Crystal; Symmetry; Case; Functional; Result
HfS₃; #11; T/K = 600; r2SCAN+rVV10; "third-order force as a percentage of the second-order force for classical thermal displacements 23; percentage contribution of four-phonon processes to the scattering of heat-carrying phonons 15; tunnelling contribution as a percentage of thermal conductivity 2"
NaCoPO₄; #14; T/K = 300; r2SCAN+U; third-order force as a percentage of the second-order force for classical thermal displacements 15